Simulation summary

Formula, Symmetry, Functional, Result
Be2CO4, R-3, r2SCAN, cell volume V (hexagonal axes) 936.2 Å³; number of formula units Z 18; volume per atom 7.430 Å³
Hf3Ta2Si3N, P63/mcm, r2SCAN, conventional cell volume (Z = 2) 275.6 Å³
In8N7Sb, P-4m2, PET-OMAD-S (machine-learned potential), unit-cell volume (Z = 1) 276.5 Å³
U2TiC2, C2, r2SCAN, conventional cell volume 273.0 Å³; number of atoms in the cell 20
Pb2GeTe3, P3m1, r2SCAN+rVV10, cell volume V 188.5 Å³; number of atoms in the cell 6
LaPd4Au, Cmmm, HSE12s+SOC, unit-cell volume 227.9 Å³; number of formula units Z 2
Cu4In3Sn3Sb2, Cm, MACE-MPA-0 (machine-learned potential), unit cell volume (24 atoms) 555.6 Å³
BiTeO4, Cc, PBEsol, cell volume V 668.2 Å³; number of atoms in the cell 48
Ba2CaB6O12, R-3, r2SCAN+rVV10, cell volume V (hexagonal axes) 765.5 Å³; number of formula units Z 3
ZrNiAg2, Pmmm, r2SCAN, conventional cell volume (16 atoms) 272.6 Å³
WGeSi, F222, LAK, unit cell volume 345.3 Å³; number of formula units Z 8
NbW7, P4/mmm, HISS+SOC, conventional cell volume (8 atoms) 128.0 Å³